When MgCd3(CO3)4 (R-3) is calculated with r2SCAN, the computed band gap is 3.75 eV.
When MnPt₆Zr (P4/mmm, #123) is calculated with r2SCAN, the quadrupole coupling size (Mn) is 3.72 MHz and the highest NQR line (Mn) is 1.12 MHz.
We ran r2SCAN on CuO₁₄S₂Te₂Y₂ (P1̄, #2) (at T = 600 K) and found that its frequency below which heat is carried in 100 nm grains (50%) is 55 cm-1 and its frequency below which heat is carried in 100 nm grains (90%) is 415 cm-1.
We ran r2SCAN+rVV10 on Cs₂S₁₀Sb₂Sn₃ (P2₁/c, #14) and found that its energy above hull is 0.0 meV/atom, its cohesive energy is 3.55 eV/atom, its density is 4.01 g/cm³ and its formation energy with spin-orbit coupling is -0.704 eV/atom. Measurements on Cs2S10Sb2Sn3 (monoclinic) find a density of 4.03 g/cm³ (X-ray).
When CuLi₂P (P6₃/mmc, #194) is calculated with r2SCAN, the mean Bader charge (Li) is 0.86 e, the mean Bader charge (Cu) is -0.11 e and the mean Bader charge (P) is -1.61 e.
We ran HSE06 on hafnium incorporated on the silicon sublattice paired with magnesium incorporated on the silicon sublattice in beta-N₄Si₃ (remark: the host may rearrange around Hf_Si–Mg_Si(+1)) and found that its binding energy (positive if they attract) (Hf_Si(0) + Mg_Si(0) + h⁺ → Hf_Si–Mg_Si(+1)) is 0.68 eV.
When a configurationally random alloy of Cu₂HgSiSe₂.₅S₁.₅ (Pmn2₁, #31) is calculated with r2SCAN, the mixing energy is 5.6 meV/atom, the interaction parameter is 0.048 eV per shared site, the density is 5.88 g/cm³ and the volume above Vegard's law is 0.0 %.
When AlCoLi₂O₄ (C2/m, #12) is calculated with r2SCAN+U, the field gradient Vzz (Li) is 0.02 ×10²¹ V/m², the field gradient's asymmetry (Li) is 0.15, the quadrupole coupling size (Li) is 0.019 MHz, the highest NQR line (Li) is 0.010 MHz, the field gradient Vzz (Co) is -1.26 ×10²¹ V/m² and the field gradient's asymmetry (Co) is 0.39.
We ran r2SCAN on Cu₂Pd₄Pt₃ (C2/m, #12) and found that its shear modulus is 62.7 GPa, its Young's modulus is 171 GPa, its Poisson ratio is 0.36, its density is 14.7 g/cm³, its hydrostatic bulk modulus is 209 GPa and its universal anisotropy index is 1.0.
When C15 Cr₂Ta (at T = 300 K) is calculated with r2SCAN, the median free path (heat carriers) is 140 nm, the median speed (heat carriers) is 2.6 km/s and the median lifetime (heat carriers) is 44 ps.
We ran r2SCAN + spin-orbit coupling on CoNiScZr (F4̄3m, #216) and found that its orbital moments (spins along c, Zr) is -0.003 μB and its orbital moments (spins along c, Co) is 0.047 μB.
When Bi₂GaZr₆ (P6̄2m, #189) is calculated with r2SCAN, the states at the Fermi level is 0.33 per eV per atom.